r²SCAN+rVV10 run on amorphous Hf₀.₇La₀.₃OxNy (N/(N+O) = 0.31) (remark: a learned potential made the glass) finished: harmonic specific heat at 100 K = 0.125 J/(g K), harmonic specific heat at 150 K = 0.177 J/(g K), harmonic specific heat at 200 K = 0.217 J/(g K), harmonic specific heat at 250 K = 0.246 J/(g K), harmonic specific heat at 300 K = 0.266 J/(g K), harmonic specific heat at 400 K = 0.293 J/(g K)
r²SCAN+rVV10 run on amorphous Se₅₈Ge₃₅Ga₇ (remark: a learned potential made the glass) finished: harmonic specific heat at 500 K = 0.321 J/(g K), harmonic specific heat at 600 K = 0.323 J/(g K)
r²SCAN+rVV10 run on amorphous In₂O₃-SnO₂-SiO₂-GeO₂ (29.9 mol% In₂O₃, 22.1 mol% SiO₂ and 7.8 mol% GeO₂, balance SnO₂) (remark: a learned potential made the glass) finished: harmonic specific heat at 500 K = 0.476 J/(g K), harmonic specific heat at 600 K = 0.494 J/(g K)
r²SCAN+rVV10 run on amorphous Si66La34 oxynitride with 15% N (remark: a learned potential made the glass) finished: harmonic specific heat at 500 K = 0.604 J/(g K), harmonic specific heat at 600 K = 0.636 J/(g K)
r²SCAN+rVV10 run on amorphous Se₆₅As₃₅ (remark: a learned potential made the glass) finished: harmonic specific heat at 500 K = 0.316 J/(g K), harmonic specific heat at 600 K = 0.317 J/(g K)
r²SCAN+rVV10 run on amorphous Sc₀.₃₇Hf₀.₃₅Zr₀.₂₈OxNy (N/(N+O) = 0.12) (remark: a learned potential made the glass) finished: harmonic specific heat at 100 K = 0.150 J/(g K), harmonic specific heat at 150 K = 0.236 J/(g K), harmonic specific heat at 200 K = 0.304 J/(g K), harmonic specific heat at 250 K = 0.354 J/(g K), harmonic specific heat at 300 K = 0.389 J/(g K), harmonic specific heat at 400 K = 0.434 J/(g K)
r²SCAN+rVV10 run on amorphous Sn71Ga16Mg13 oxide (remark: a learned potential made the glass) finished: harmonic specific heat at 100 K = 0.165 J/(g K), harmonic specific heat at 150 K = 0.252 J/(g K), harmonic specific heat at 200 K = 0.320 J/(g K), harmonic specific heat at 250 K = 0.372 J/(g K), harmonic specific heat at 300 K = 0.410 J/(g K), harmonic specific heat at 400 K = 0.458 J/(g K)
r²SCAN+rVV10 run on amorphous SiO₂-CaO (37 mol% CaO, balance SiO₂) (remark: a learned potential made the glass) finished: harmonic specific heat at 100 K = 0.288 J/(g K), harmonic specific heat at 150 K = 0.440 J/(g K), harmonic specific heat at 200 K = 0.560 J/(g K), harmonic specific heat at 250 K = 0.655 J/(g K), harmonic specific heat at 300 K = 0.732 J/(g K), harmonic specific heat at 400 K = 0.846 J/(g K)
r²SCAN+rVV10 run on amorphous In2O3 (remark: a learned potential made the glass) finished: harmonic specific heat at 500 K = 0.411 J/(g K), harmonic specific heat at 600 K = 0.422 J/(g K)
r²SCAN+rVV10 run on amorphous Al₂O₃-TiO₂-Sc₂O₃ (43.4 mol% Al₂O₃ and 11.6 mol% Sc₂O₃, balance TiO₂) (remark: a learned potential made the glass) finished: harmonic specific heat at 100 K = 0.227 J/(g K), harmonic specific heat at 150 K = 0.390 J/(g K), harmonic specific heat at 200 K = 0.530 J/(g K), harmonic specific heat at 250 K = 0.641 J/(g K), harmonic specific heat at 300 K = 0.726 J/(g K), harmonic specific heat at 400 K = 0.840 J/(g K)
r²SCAN+rVV10 run on amorphous Te₄₀Se₃₅Ge₂₅ (remark: a learned potential made the glass) finished: harmonic specific heat at 100 K = 0.190 J/(g K), harmonic specific heat at 150 K = 0.220 J/(g K), harmonic specific heat at 200 K = 0.234 J/(g K), harmonic specific heat at 250 K = 0.242 J/(g K), harmonic specific heat at 300 K = 0.246 J/(g K), harmonic specific heat at 400 K = 0.251 J/(g K)
r²SCAN+rVV10 run on amorphous Ta₂O₅-HfO₂-TiO₂ (26.2 mol% HfO₂ and 20 mol% TiO₂, balance Ta₂O₅) (remark: a learned potential made the glass) finished: harmonic specific heat at 100 K = 0.132 J/(g K), harmonic specific heat at 150 K = 0.194 J/(g K), harmonic specific heat at 200 K = 0.242 J/(g K), harmonic specific heat at 250 K = 0.279 J/(g K), harmonic specific heat at 300 K = 0.307 J/(g K), harmonic specific heat at 400 K = 0.343 J/(g K)
r²SCAN+rVV10 run on amorphous In₀.₇₇Sn₀.₂₃O₁.₆₁₅ (remark: a learned potential made the glass) finished: harmonic specific heat at 500 K = 0.418 J/(g K), harmonic specific heat at 600 K = 0.430 J/(g K)
r²SCAN+rVV10 run on amorphous Hf₀.₄₅Mg₀.₃₉Zr₀.₁₆OxNy (N/(N+O) = 0.07) (remark: a learned potential made the glass) finished: harmonic specific heat at 500 K = 0.442 J/(g K), harmonic specific heat at 600 K = 0.456 J/(g K)
r²SCAN+rVV10 run on amorphous Sb32Te55Se13 (remark: a learned potential made the glass) finished: harmonic specific heat at 100 K = 0.175 J/(g K), harmonic specific heat at 150 K = 0.192 J/(g K), harmonic specific heat at 200 K = 0.199 J/(g K), harmonic specific heat at 250 K = 0.203 J/(g K), harmonic specific heat at 300 K = 0.204 J/(g K), harmonic specific heat at 400 K = 0.206 J/(g K)
r²SCAN+rVV10 run on amorphous Ge17S50Te33 (remark: a learned potential made the glass) finished: harmonic specific heat at 100 K = 0.218 J/(g K), harmonic specific heat at 150 K = 0.267 J/(g K), harmonic specific heat at 200 K = 0.296 J/(g K), harmonic specific heat at 250 K = 0.313 J/(g K), harmonic specific heat at 300 K = 0.324 J/(g K), harmonic specific heat at 400 K = 0.336 J/(g K)